Calculated properties

compound; symmetry; case; functional; result
VMnAs; Pnma; -; DFT (r2SCAN); N(EF) 0.34 per eV per atom
Li2HgGeS2Se2; Fmm2; -; DFT (PBEsol); bulk modulus 39 GPa
monoclinic Ba₃Ag₂N; C2/c, No. 15; -; DFT (r2SCAN); "Ba 5d PDOS at EF (states/eV/Ba atom) 0.49; Ag 4d PDOS at EF (states/eV/Ag atom) 0.013; N 2p PDOS at EF (states/eV/N atom) 0.15"
tetragonal Al; I4/mmm, No. 139; Mg on a lattice site (Mg_Al), sublattice concentration 1/36; r2SCAN+SOC; electronic DOS in a window of about ±0.4 eV centered on the Fermi energy 0.350 states/eV per atom